Calculated properties

* SrAgSn<sub>2</sub> (space group #63): r²SCAN unscreened Drude ħω_p 4.70 eV, smallest principal Drude plasma energy ħω_p 2.05 eV, energy of the lowest-lying plasmon 11.80 eV, solar absorptance of an opaque sample 44 %, T<sub>vis</sub> of a 10 nm film 31 %, width of the hyperbolic region 0.00 eV
* MgRu2Ga2 (space group P4/mbm): r²SCAN unscreened Drude ħω_p 2.47 eV, smallest principal Drude plasma energy ħω_p 2.41 eV, energy of the lowest-lying plasmon 19.07 eV, localized surface plasmon resonance quality factor −ε<sub>1</sub>/ε<sub>2</sub> at 633 nm 0.18, solar absorptance of an opaque sample 47 %, T<sub>vis</sub> of a 10 nm film 37 %
* CaSc<sub>2</sub>Cu<sub>4</sub>Si<sub>4</sub> (space group #71): r²SCAN unscreened Drude ħω_p 3.35 eV, smallest principal Drude plasma energy ħω_p 1.98 eV, energy of the lowest-lying plasmon 16.13 eV, solar absorptance of an opaque sample 50 %, T<sub>vis</sub> of a 10 nm film 22 %, width of the hyperbolic region 0.00 eV
* Sr<sub>2</sub>Zn<sub>3</sub>In<sub>4</sub>Sn (space group #115): r²SCAN unscreened Drude ħω_p 4.53 eV, smallest principal Drude plasma energy ħω_p 2.11 eV, energy of the lowest-lying plasmon 11.25 eV, localized surface plasmon resonance quality factor −ε<sub>1</sub>/ε<sub>2</sub> at 633 nm 0.11, solar absorptance of an opaque sample 38 %, T<sub>vis</sub> of a 10 nm film 17 %
* Ca<sub>4</sub>RhAu (space group #123): r²SCAN unscreened Drude ħω_p 2.65 eV, smallest principal Drude plasma energy ħω_p 2.54 eV, energy of the lowest-lying plasmon 3.66 eV, above-plasmon transparency window width 0.00 eV, localized surface plasmon resonance quality factor −ε<sub>1</sub>/ε<sub>2</sub> at 633 nm 0.72, solar absorptance of an opaque sample 41 %
* Ta<sub>2</sub>NiSe<sub>6</sub> (space group #12): r2SCAN+rVV10 unscreened Drude ħω_p 1.91 eV, smallest principal Drude plasma energy ħω_p 0.32 eV, energy of the lowest-lying plasmon 20.59 eV, solar absorptance of an opaque sample 64 %, T<sub>vis</sub> of a 10 nm film 39 %, width of the hyperbolic region 0.20 eV
* ZrAgZn<sub>17</sub> (space group #160): r²SCAN unscreened Drude ħω_p 3.50 eV, smallest principal Drude plasma energy ħω_p 3.22 eV, energy of the lowest-lying plasmon 12.42 eV, localized surface plasmon resonance quality factor −ε<sub>1</sub>/ε<sub>2</sub> at 633 nm 0.06, solar absorptance of an opaque sample 33 %, T<sub>vis</sub> of a 10 nm film 11 %
* La<sub>2</sub>GaSb (space group #63): r2SCAN+rVV10 unscreened Drude ħω_p 2.02 eV, smallest principal Drude plasma energy ħω_p 0.76 eV, energy of the lowest-lying plasmon 13.05 eV, solar absorptance of an opaque sample 58 %, T<sub>vis</sub> of a 10 nm film 32 %, width of the hyperbolic region 0.07 eV
* Mg12PdIn3 (space group P4/mmm): r²SCAN unscreened Drude ħω_p 6.39 eV, smallest principal Drude plasma energy ħω_p 5.89 eV, energy of the lowest-lying plasmon 11.62 eV, localized surface plasmon resonance quality factor −ε<sub>1</sub>/ε<sub>2</sub> at 633 nm 1.9, solar absorptance of an opaque sample 17 %, T<sub>vis</sub> of a 10 nm film 22 %
* BaSrAs<sub>3</sub> (space group #65): r2SCAN+rVV10 unscreened Drude ħω_p 2.74 eV, smallest principal Drude plasma energy ħω_p 1.72 eV, energy of the lowest-lying plasmon 11.58 eV, solar absorptance of an opaque sample 62 %, T<sub>vis</sub> of a 10 nm film 62 %, width of the hyperbolic region 0.16 eV
* Sc<sub>4</sub>Mg<sub>3</sub>In (space group #139): r²SCAN unscreened Drude ħω_p 2.44 eV, energy of the lowest-lying plasmon 12.22 eV, localized surface plasmon resonance quality factor −ε<sub>1</sub>/ε<sub>2</sub> at 633 nm 0.14, solar absorptance of an opaque sample 44 %, T<sub>vis</sub> of a 10 nm film 27 %, width of the hyperbolic region 0.00 eV
* Ag<sub>4</sub>Zn (space group #12): r²SCAN unscreened Drude ħω_p 8.51 eV, smallest principal Drude plasma energy ħω_p 8.28 eV, localized surface plasmon resonance quality factor −ε<sub>1</sub>/ε<sub>2</sub> at 633 nm 5.8, solar absorptance of an opaque sample 11 %, T<sub>vis</sub> of a 10 nm film 50 %, width of the hyperbolic region 0.00 eV
* Pd2In (space group C2/m): r²SCAN unscreened Drude ħω_p 5.89 eV, smallest principal Drude plasma energy ħω_p 4.29 eV, localized surface plasmon resonance quality factor −ε<sub>1</sub>/ε<sub>2</sub> at 633 nm 0.51, solar absorptance of an opaque sample 35 %, T<sub>vis</sub> of a 10 nm film 29 %, width of the hyperbolic region 0.00 eV
* RhPtGe<sub>2</sub> (space group #31): r²SCAN unscreened Drude ħω_p 3.83 eV, smallest principal Drude plasma energy ħω_p 2.72 eV, energy of the lowest-lying plasmon 19.30 eV, solar absorptance of an opaque sample 50 %, T<sub>vis</sub> of a 10 nm film 20 %, width of the hyperbolic region 0.13 eV
* Ba<sub>2</sub>IrAuZn<sub>6</sub> (space group #225): r²SCAN unscreened Drude ħω_p 2.28 eV, energy of the lowest-lying plasmon 10.70 eV, solar absorptance of an opaque sample 58 %, T<sub>vis</sub> of a 10 nm film 28 %, average interband contribution to Im(ε) in the 800–2500 nm range 10
* Pd<sub>4</sub>CuAs<sub>2</sub> (space group #123): r²SCAN unscreened Drude ħω_p 5.06 eV, smallest principal Drude plasma energy ħω_p 4.87 eV, energy of the lowest-lying plasmon 13.96 eV, localized surface plasmon resonance quality factor −ε<sub>1</sub>/ε<sub>2</sub> at 633 nm 0.31, solar absorptance of an opaque sample 40 %, T<sub>vis</sub> of a 10 nm film 33 %
* VRh<sub>2</sub>Cu (space group #123): r²SCAN unscreened Drude ħω_p 4.05 eV, smallest principal Drude plasma energy ħω_p 3.82 eV, energy of the lowest-lying plasmon 20.96 eV, localized surface plasmon resonance quality factor −ε<sub>1</sub>/ε<sub>2</sub> at 633 nm 0.11, solar absorptance of an opaque sample 32 %, T<sub>vis</sub> of a 10 nm film 8 %
* SrPd<sub>4</sub>Sn<sub>2</sub> (space group #140): r²SCAN unscreened Drude ħω_p 4.24 eV, smallest principal Drude plasma energy ħω_p 3.78 eV, energy of the lowest-lying plasmon 9.27 eV, localized surface plasmon resonance quality factor −ε<sub>1</sub>/ε<sub>2</sub> at 633 nm 0.50, solar absorptance of an opaque sample 40 %, T<sub>vis</sub> of a 10 nm film 44 %
* Sc<sub>4</sub>InGeC<sub>2</sub> (space group #187): r²SCAN unscreened Drude ħω_p 4.40 eV, smallest principal Drude plasma energy ħω_p 0.26 eV, energy of the lowest-lying plasmon 12.87 eV, localized surface plasmon resonance quality factor −ε<sub>1</sub>/ε<sub>2</sub> at 633 nm 0.22, solar absorptance of an opaque sample 47 %
* L21 GdAg<sub>2</sub>In: r²SCAN unscreened Drude ħω_p 4.47 eV, energy of the lowest-lying plasmon 11.74 eV, localized surface plasmon resonance quality factor −ε<sub>1</sub>/ε<sub>2</sub> at 633 nm 0.34, solar absorptance of an opaque sample 44 %, T<sub>vis</sub> of a 10 nm film 34 %, average interband contribution to Im(ε) in the 800–2500 nm range 25
* Mg8Ni4B (space group Fd-3m): r²SCAN unscreened Drude ħω_p 3.33 eV, energy of the lowest-lying plasmon 13.19 eV, localized surface plasmon resonance quality factor −ε<sub>1</sub>/ε<sub>2</sub> at 633 nm 0.40, solar absorptance of an opaque sample 32 %, T<sub>vis</sub> of a 10 nm film 19 %, average interband contribution to Im(ε) in the 800–2500 nm range 46
* RhIr (space group #12): r²SCAN unscreened Drude ħω_p 8.59 eV, smallest principal Drude plasma energy ħω_p 7.19 eV, localized surface plasmon resonance quality factor −ε<sub>1</sub>/ε<sub>2</sub> at 633 nm 0.80, solar absorptance of an opaque sample 18 %, T<sub>vis</sub> of a 10 nm film 8 %, width of the hyperbolic region 0.00 eV
* Ca<sub>3</sub>Y<sub>3</sub>Ni<sub>4</sub> (space group #38): r²SCAN unscreened Drude ħω_p 2.30 eV, smallest principal Drude plasma energy ħω_p 2.10 eV, energy of the lowest-lying plasmon 8.14 eV, localized surface plasmon resonance quality factor −ε<sub>1</sub>/ε<sub>2</sub> at 633 nm 0.26, solar absorptance of an opaque sample 39 %, T<sub>vis</sub> of a 10 nm film 28 %
* BaNiSb (space group #198): r2SCAN+rVV10 unscreened Drude ħω_p 1.52 eV, energy of the lowest-lying plasmon 11.39 eV, localized surface plasmon resonance quality factor −ε<sub>1</sub>/ε<sub>2</sub> at 633 nm 0.00, solar absorptance of an opaque sample 55 %, T<sub>vis</sub> of a 10 nm film 41 %, average interband contribution to Im(ε) in the 800–2500 nm range 19